{"compound": "VRh3Ga2 intermetallic", "space_group": "No. 123", "method": "r2SCAN", "convex hull distance ΔE_hull [meV atom⁻¹]": 27, "cohesive energy (E_coh) [eV/atom]": 5.08, "DOS at the Fermi level [per eV per atom]": 0.36, "band-structure Sommerfeld coefficient γ_band [mJ/(mol K²)]": 5.04, "calculated density [g/cm³]": 10.18}
{"compound": "BaMgZnIn2 intermetallic", "space_group": "No. 119", "method": "r2SCAN", "convex hull distance ΔE_hull [meV atom⁻¹]": 68, "cohesive energy (E_coh) [eV/atom]": 2.39, "DOS at the Fermi level [per eV per atom]": 0.40, "band-structure Sommerfeld coefficient γ_band [mJ/(mol K²)]": 4.70, "calculated density [g/cm³]": 5.47}
{"compound": "Ba2CoIr intermetallic", "space_group": "No. 160", "method": "r2SCAN+rVV10", "convex hull distance ΔE_hull [meV atom⁻¹]": 106, "cohesive energy (E_coh) [eV/atom]": 4.33, "DOS at the Fermi level [per eV per atom]": 0.48, "band-structure Sommerfeld coefficient γ_band [mJ/(mol K²)]": 4.52, "calculated density [g/cm³]": 6.63, "formation energy E_f calculated with spin–orbit coupling (SOC) [eV/atom]": -0.061}
{"compound": "NiAgIr3 intermetallic", "space_group": "No. 8", "method": "PBEsol+DMFT", "Sommerfeld constant [mJ/(mol K²)]": 18.130}
{"compound": "Sc5PS4", "space_group": "No. 71", "method": "r2SCAN", "convex hull distance ΔE_hull [meV atom⁻¹]": 9, "cohesive energy (E_coh) [eV/atom]": 5.59, "DOS at the Fermi level [per eV per atom]": 0.47, "band-structure Sommerfeld coefficient γ_band [mJ/(mol K²)]": 11.0, "calculated density [g/cm³]": 3.56}
{"compound": "La3Sn7 intermetallic", "space_group": "No. 65", "method": "r2SCAN", "constant-volume heat capacity at 50 K [J/(mol K)]": 144, "constant-volume heat capacity at 100 K [J/(mol K)]": 213, "constant-volume heat capacity at 200 K [J/(mol K)]": 239, "constant-volume heat capacity at 298 K [J/(mol K)]": 245, "constant-volume heat capacity at 600 K [J/(mol K)]": 248, "constant-volume heat capacity at 1000 K [J/(mol K)]": 249}
{"compound": "Na3Np3PuS8", "space_group": "R-3m", "method": "r2SCAN", "convex hull distance ΔE_hull [meV atom⁻¹]": 29, "cohesive energy (E_coh) [eV/atom]": 4.79, "DOS at the Fermi level [per eV per atom]": 0.46, "band-structure Sommerfeld coefficient γ_band [mJ/(mol K²)]": 16.4, "calculated density [g/cm³]": 5.60, "formation energy E_f calculated with spin–orbit coupling (SOC) [eV/atom]": -1.864}
{"compound": "C14 LuMg2", "method": "r2SCAN", "convex hull distance ΔE_hull [meV atom⁻¹]": 0.0, "cohesive energy (E_coh) [eV/atom]": 2.63, "DOS at the Fermi level [per eV per atom]": 0.76, "band-structure Sommerfeld coefficient γ_band [mJ/(mol K²)]": 5.34, "calculated density [g/cm³]": 5.01}
{"compound": "magnesium gold telluride MgAu5Te", "space_group": "No. 123", "method": "r2SCAN", "convex hull distance ΔE_hull [meV atom⁻¹]": 130, "cohesive energy (E_coh) [eV/atom]": 3.19, "DOS at the Fermi level [per eV per atom]": 0.38, "band-structure Sommerfeld coefficient γ_band [mJ/(mol K²)]": 6.30, "calculated density [g/cm³]": 13.48, "formation energy E_f calculated with spin–orbit coupling (SOC) [eV/atom]": -0.173}
{"compound": "Sr5Mg2Zn intermetallic", "space_group": "No. 55", "method": "r2SCAN", "convex hull distance ΔE_hull [meV atom⁻¹]": 57, "cohesive energy (E_coh) [eV/atom]": 1.77, "DOS at the Fermi level [per eV per atom]": 0.65, "band-structure Sommerfeld coefficient γ_band [mJ/(mol K²)]": 12.24, "calculated density [g/cm³]": 2.89}
{"compound": "NbWGe2Si2", "space_group": "No. 12", "method": "PBEsol+DMFT", "Sommerfeld constant [mJ/(mol K²)]": 3.918}
{"compound": "Ag5SbTe4", "space_group": "No. 12", "method": "r2SCAN+rVV10", "convex hull distance ΔE_hull [meV atom⁻¹]": 98, "cohesive energy (E_coh) [eV/atom]": 2.86, "DOS at the Fermi level [per eV per atom]": 0.07, "band-structure Sommerfeld coefficient γ_band [mJ/(mol K²)]": 1.7, "calculated density [g/cm³]": 7.62, "formation energy E_f calculated with spin–orbit coupling (SOC) [eV/atom]": 0.011}
{"compound": "Ta8Nb2Au intermetallic", "space_group": "No. 12", "method": "r2SCAN", "convex hull distance ΔE_hull [meV atom⁻¹]": 15, "cohesive energy (E_coh) [eV/atom]": 7.31, "DOS at the Fermi level [per eV per atom]": 0.81, "band-structure Sommerfeld coefficient γ_band [mJ/(mol K²)]": 21.0, "calculated density [g/cm³]": 15.44, "formation energy E_f calculated with spin–orbit coupling (SOC) [eV/atom]": -0.053}
{"compound": "SrAg2RhF8", "space_group": "P2/m", "method": "r2SCAN", "constant-volume heat capacity at 50 K [J/(mol K)]": 72, "constant-volume heat capacity at 100 K [J/(mol K)]": 150, "constant-volume heat capacity at 200 K [J/(mol K)]": 232, "constant-volume heat capacity at 298 K [J/(mol K)]": 263, "constant-volume heat capacity at 600 K [J/(mol K)]": 289, "constant-volume heat capacity at 1000 K [J/(mol K)]": 295}
{"compound": "L12 AlCo3", "system": "under biaxial strain of +3% in the (001) plane", "method": "PBEsol+DMFT", "Sommerfeld constant [mJ/(mol K²)]": 40.80}
{"compound": "yttrium orthoniobate (YNbO4)", "space_group": "No. 13", "method": "r2SCAN", "mean coefficient of linear thermal expansion at T = 300 K [10⁻⁶/K]": 7.000, "thermodynamic Grüneisen parameter γth at 300 K": 1.295, "isobaric heat capacity Cp at T = 300 K [J/(mol K)]": 114.06, "entropy at 298.15 K [J/(mol K)]": 107.34}
{"compound": "In6SnBi2 intermetallic", "space_group": "No. 12", "method": "r2SCAN+rVV10", "convex hull distance ΔE_hull [meV atom⁻¹]": 50, "cohesive energy (E_coh) [eV/atom]": 2.68, "DOS at the Fermi level [per eV per atom]": 0.44, "band-structure Sommerfeld coefficient γ_band [mJ/(mol K²)]": 9.45, "calculated density [g/cm³]": 8.00, "formation energy E_f calculated with spin–orbit coupling (SOC) [eV/atom]": 0.030}
{"compound": "nickel indium tin antimonide Ni4In3Sn2Sb", "space_group": "No. 156", "system": "under biaxial strain of -1.2% in the (0001) plane", "method": "PBEsol+DMFT", "Sommerfeld constant [mJ/(mol K²)]": 10.30}
{"compound": "copper hafnium silicide Cu2HfSi", "space_group": "No. 63", "method": "r2SCAN", "convex hull distance ΔE_hull [meV atom⁻¹]": 76, "cohesive energy (E_coh) [eV/atom]": 5.11, "DOS at the Fermi level [per eV per atom]": 0.30, "band-structure Sommerfeld coefficient γ_band [mJ/(mol K²)]": 2.84, "calculated density [g/cm³]": 9.75, "formation energy E_f calculated with spin–orbit coupling (SOC) [eV/atom]": -0.402}
{"compound": "scheelite-type barium tungsten oxide (BaWO4)", "method": "r2SCAN", "mean coefficient of linear thermal expansion at T = 300 K [10⁻⁶/K]": 11.48, "thermodynamic Grüneisen parameter γth at 300 K": 1.140, "isobaric heat capacity Cp at T = 300 K [J/(mol K)]": 117.42, "entropy at 298.15 K [J/(mol K)]": 153.84, "experiment": "linear thermal expansion coefficient = 4.43 10⁻⁶/K (scheelite, in the basal plane, 303 K, X-ray powder diffraction), heat capacity = 133.8 J/(mol K) (298 K), standard entropy = 152 J/(mol K) (tetragonal)"}
{"compound": "Y3Ga3Al intermetallic", "space_group": "No. 12", "method": "r2SCAN", "convex hull distance ΔE_hull [meV atom⁻¹]": 7, "cohesive energy (E_coh) [eV/atom]": 4.22, "DOS at the Fermi level [per eV per atom]": 0.39, "band-structure Sommerfeld coefficient γ_band [mJ/(mol K²)]": 6.51, "calculated density [g/cm³]": 5.34}
{"compound": "CVMo", "space_group": "No. 10", "method": "PBEsol+DMFT", "Sommerfeld constant [mJ/(mol K²)]": 4.374, "experiment": "CVMo (hexagonal): Sommerfeld coefficient = 3.15 mJ/(mol K²) (low-temperature specific heat)"}
{"compound": "RhIn5 intermetallic", "space_group": "No. 140", "method": "r2SCAN", "cohesive energy (E_coh) [eV/atom]": 3.16, "DOS at the Fermi level [per eV per atom]": 0.39, "band-structure Sommerfeld coefficient γ_band [mJ/(mol K²)]": 5.52, "calculated density [g/cm³]": 8.32}
{"compound": "strontium palladium germanide SrPd2Ge", "space_group": "No. 59", "method": "r2SCAN", "convex hull distance ΔE_hull [meV atom⁻¹]": 18, "cohesive energy (E_coh) [eV/atom]": 4.18, "DOS at the Fermi level [per eV per atom]": 0.41, "band-structure Sommerfeld coefficient γ_band [mJ/(mol K²)]": 3.88, "calculated density [g/cm³]": 7.09}